| Compound | Space group | Theory | Unit-cell volume [Å³] | Number of atoms in the cell |
|---|---|---|---|---|
| In2AlGaN3Sb | Pm | PET-OMat-S (machine-learned potential) | 139.1 | 8 |